Within Boltzmann equation in PET-MAD, on a structure that the potential relaxed and DFT didn't, TlBaI3 (thallium barium iodide) (Pnma) (temperature: 250) is found to have a wave-like tunneling fraction of κL at 250 K from the Boltzmann transport equation with a machine learning potential of 38 %, a 4ph share of the total scattering rate of heat-carrying phonons at 250 K (phonon BTE with an ML potential) of 15 % and a phonon mean free path at 50% cumulative lattice thermal conductivity at 250 K (BTE, machine-learning potential) of 7.8 nm.